r²SCAN predicts that Na3NdY2S6 (space group C2/m) has an electron effective mass m_e* along the a direction of 0.52 m_e, an electron effective mass m_e* along the b direction of 0.52 m_e and a conduction-band effective mass normal to the (001) plane of 0.72 m_e.
r²SCAN gives RbCr5Se8 (space group C2/m) an electron effective mass along an axis tilted 21 degrees from [101] of 0.80 m_e, an electron effective mass m_e* along the b direction of 1.6 m_e and an electron effective mass along an axis tilted 19 degrees from [10−1] of 7.1 m_e.
r2SCAN+rVV10 predicts that ordered Rb0.5Na0.5MgSb (space group P4mm) has an in-plane (ab) electron effective mass of 0.20 m_e and an electron effective mass along c of 0.30 m_e.
r2SCAN+U predicts that NpFeRa2O6 (space group I4/mmm) has an in-plane (ab) electron effective mass of 7.2 m_e and an electron effective mass along c of 5.8 m_e.
r2SCAN+U gives monoclinic iron(III) arsenate an electron m* at 3° relative to the a axis of 25 m_e and an electron effective mass m_e* along the b direction of 33 m_e.
r2SCAN+rVV10 predicts that NH4HF2 (space group Pmna) has an electron effective mass along c of 0.55 m_e, an electron effective mass m_e* along the a direction of 0.56 m_e and an electron effective mass m_e* along the b direction of 0.58 m_e.
r2SCAN+U predicts that MnDy2BaO5 (space group Pnma) has an electron effective mass along c of 0.81 m_e and an electron effective mass m_e* along the b direction of 1.1 m_e.
r2SCAN+rVV10 gives C10H16O5 (space group P21) an effective electron mass at 2° to the a* axis of 11 m_e and an electron effective mass m_e* along the b direction of 13 m_e.
r2SCAN+rVV10 gives YSrLiSe3 (space group C2/m) an electron effective mass m_e* along the b direction of 0.28 m_e, an electron effective mass along c of 0.38 m_e and an effective electron mass along a* of 0.94 m_e.
r2SCAN+rVV10 gives C4H12F6N10Si (space group P-1) an electron effective mass along an axis tilted 19 degrees from [101] of 1.6 m_e, an electron effective mass along an axis tilted 6 degrees from [11−1] of 3.8 m_e and an electron effective mass along an axis tilted 13 degrees from [011] of 11 m_e.
r2SCAN+rVV10 predicts that Ba2SiP2 (space group P21/c) has a conduction-band effective mass normal to the (001) plane of 0.32 m_e, an electron effective mass m_e* along the b direction of 0.53 m_e and an electron effective mass m_e* along the a direction of 0.75 m_e.
r2SCAN+U gives MgNiGeO4 (space group Imma) an electron effective mass m_e* along the a direction of 0.36 m_e, an electron effective mass m_e* along the b direction of 0.36 m_e and an electron effective mass along c of 0.37 m_e.
r2SCAN+rVV10 gives C14H14F6N2O6S2 (space group P-1) a m_e* (14° from [001]) of 19 m_e.
r²SCAN gives HgCeSbO (space group P4/nmm) an in-plane (ab) electron effective mass of 0.36 m_e and an electron effective mass along c of 6.4 m_e.
r²SCAN predicts that KCr5Se8 (space group C2/m) has an electron effective mass along an axis tilted 21 degrees from [101] of 0.90 m_e, an electron effective mass m_e* along the b direction of 1.9 m_e and an electron effective mass along an axis tilted 18 degrees from [10−1] of 7.3 m_e.
r2SCAN+U predicts that Sr2YMoO6 (space group P21/c) has an electron effective mass m_e* along the b direction of 0.69 m_e, an electron effective mass m_e* along the a direction of 0.77 m_e and a conduction-band effective mass normal to the (001) plane of 9.6 m_e.
r²SCAN gives RhHgNaF6 (space group P-31c) an in-plane (ab) electron effective mass of 1.9 m_e and an electron effective mass along c of 0.97 m_e.
r2SCAN+rVV10 gives AlHg2CsS4 (space group I222) an electron effective mass m_e* along the a direction of 0.24 m_e, an electron effective mass m_e* along the b direction of 0.35 m_e and an electron effective mass along c of 0.50 m_e.
r2SCAN+rVV10 gives ThSe2Br2 (space group C2/m) an effective electron mass m*_e (∥ [10−1]) of 0.24 m_e, an effective electron mass m*_e (∥ [101]) of 2.7 m_e and an electron effective mass m_e* along the b direction of 6.8 m_e.
r2SCAN+U predicts that MnFeB2O6 (space group P-1) has an electron effective mass along an axis tilted 6 degrees from [01−1] of 0.73 m_e, an electron effective mass along an axis tilted 10 degrees from [111] of 0.86 m_e and an effective electron mass at 20° to the a* axis of 6.8 m_e.
r2SCAN+rVV10 predicts that C5H11Cl2O3V (space group P-1) has an electron effective mass along an axis tilted 3 degrees from [011] of 4.2 m_e and an electron effective mass along an axis tilted 12 degrees from [01−1] of 44 m_e.
r2SCAN+rVV10 gives Al2TeSe2 (space group I41md) an in-plane (ab) electron effective mass of 0.41 m_e and an electron effective mass along c of 0.53 m_e.
r2SCAN+rVV10 gives C9H15NO3 (space group P21) an electron effective mass m_e* along the b direction of 14 m_e, an electron effective mass at 3° from the normal to the ab plane of 21 m_e and an electron m* at 3° relative to the a axis of 30 m_e.
r²SCAN gives NdTbO2CN2 (space group P3m1) an in-plane (ab) electron effective mass of 0.70 m_e and an electron effective mass along c of 1.4 m_e.